Simulation summary

Compound; Space group; Method; Result
PbSi3C4; Cm; DFT-PBEsol; "cell volume 192.6 Å³; number of formula units Z 2; volume per atom 12.04 Å³"
half-Heusler ScPdSb; F-43m; PET-OMAD-S (machine-learned potential); "volume of the unit cell 249.1 Å³; number of formula units Z 4"
SrGaAlSe4; P4/nbm; DFT-HSE06; "unit cell volume 380.1 Å³; number of formula units Z 2; volume per atom 27.15 Å³"
Zr3Nb3C4; C2; DFT-HSE06; "cell volume V 278.5 Å³; number of formula units Z 2"
GaN; -; PET-MAD-S 1.6+D3(BJ) (machine-learned potential); "conventional cell volume 45.07 Å³; number of atoms in the cell 4"
Ta4Nb4Mo; I4/mmm; DFT-PBEsol; "unit cell volume (18 atoms) 311.0 Å³; volume per atom 17.28 Å³"
Ni6SiAs; P4/mmm; DFT-PBEsol; volume of the unit cell (Z = 1) 85.72 Å³
CaNiCuP2; I-4m2; DFT-r2SCAN; "cell volume 146.3 Å³; number of atoms in the cell 10"